We ran r2SCAN meta-GGA on molybdenum rhenium phosphide (MoReP) in Pnma, no. 62 and found that its crystallographic density D$_{x}$ is 12.38 g/cc, its decomposition energy (negative if stable) is 197 meV/atom, its cohesive energy per atom is 5.74 eV per atom and its DOS at the Fermi level is 0.70 per eV per atom.
When strontium nickel copper germanide (SrNiCuGe) in R3m, no. 160 (wavelength: 633, thickness: 10) is calculated with PBEsol, for the best-conducting or the mean polarisation, the lowest plasmon excitation energy (polarization-averaged or polarized along the best-conducting direction) is 12.18 eV.
We ran DFT (PBEsol) on LuS in Fm-3m (on the lattice of ScS) and found that its calculated E$_{gap}$ is 0.00 eV.
When I substituting for Te (site 3 of 3) in W2SeTe3 in P3m1 (1 in 12) is calculated with DFT-LDA (remark: doubtful: it includes the strain energy of another functional's geometry), the substitution energy E$_{sub}$ is 0.34 eV.